First-principles data

* IrScF6 [R-3]: DFT (r2SCAN) electron band mass 1.50 mₑ